{"compound": "Zn2MgBr6", "space_group": "P-3m1", "method": "DFT-PBE", "volume of the unit cell (9 atoms) [Å³]": 292.3}
{"compound": "KCrS2", "space_group": "R-3m", "method": "MACE-MPA-0 (machine-learned potential)", "volume of the conventional unit cell (hexagonal axes, Z = 3) [Å³]": 246.3}